{"formula": "CaHgF6", "sg": "R-3", "xc": "r²SCAN", "distance between the nearest mercury and fluorine atoms [Å]": 2.07, "distance between the nearest calcium and fluorine atoms [Å]": 2.27}
{"formula": "amorphous SnO₂–Ga₂O₃–ZnO (74 mol% SnO₂, 15.6 mol% Ga₂O₃, 10.4 mol% ZnO)", "xc": "r²SCAN+rVV10", "remark": "a learned potential made the glass; this method failed its lab check; its conductivities tend to be low", "thermal conductivity at 300 K from Allen-Feldman theory [W m⁻¹ K⁻¹]": 0.837, "thermal diffusivity a (T = 300 K) [mm²/s]": 0.333}
{"formula": "orthorhombic Rb₂As₃", "sg": "Fmmm, no. 69", "xc": "HSE06", "computed bandgap energy [eV]": 0.94}
{"formula": "monoclinic Ca₂RhSi₂", "sg": "C2/m, no. 12", "xc": "r²SCAN", "elastic stiffness constant C11 [GPa]": 87.2, "elastic stiffness constant C12 [GPa]": 49.2, "elastic stiffness constant C13 [GPa]": 36.6, "elastic stiffness constant C22 [GPa]": 146, "elastic stiffness constant C23 [GPa]": 42.2, "elastic stiffness constant C33 [GPa]": 156}
{"formula": "Sc3Ni2Si3", "sg": "Cmcm", "xc": "r²SCAN", "reflectance (λ = 450 nm) [%]": 42, "reflectance (λ = 550 nm) [%]": 47, "reflectance (λ = 633 nm) [%]": 48, "reflectance (λ = 650 nm) [%]": 48}
{"formula": "tetragonal AgInSiSe₄", "sg": "I4̄, no. 82", "xc": "r²SCAN+rVV10", "average electron effective mass [m0]": 0.21}
{"formula": "triclinic Ga₇AlO₁₂", "sg": "P1̄, no. 2", "xc": "r²SCAN+rVV10", "shear modulus [GPa]": 84, "Young modulus [GPa]": 219}
{"formula": "monoclinic AgScS₂", "sg": "C2/m, no. 12", "xc": "r²SCAN", "average on-site harmonic force constant for silver [N/m]": 50, "average on-site harmonic force constant for scandium [N/m]": 130, "average on-site harmonic force constant for sulfur [N/m]": 120}
{"formula": "Zn2SeS", "sg": "I-42d", "xc": "derived from HSE06, and from the study of doping limits (r²SCAN, against HSE06's band edges)", "doping-limit window width [eV]": 3.25}
{"formula": "ScRhPdAl", "sg": "F-43m", "xc": "r²SCAN", "3d-projected electron count per Sc site in the occupied bands": 1.8, "occupied Sc 3d band center relative to the Fermi level [eV]": -2.97, "4d-projected electron count per Rh site in the occupied bands": 8.5, "occupied Rh 4d band center relative to the Fermi level [eV]": -2.85, "4d-projected electron count per Pd site in the occupied bands": 9.3, "occupied Pd 4d band center relative to the Fermi level [eV]": -4.02}
{"formula": "MgW2O6", "sg": "C2/c", "xc": "r²SCAN+U", "formation energy from the elements [eV atom⁻¹]": -2.29}
{"formula": "monoclinic Ca₂Al₂SiGeO₈F₂", "sg": "C2, no. 5", "xc": "HSE06+BSE", "binding energy E_b of the lowest-energy direct exciton [eV]": 0.900, "589 nm refractive index with excitonic contributions included": 1.750}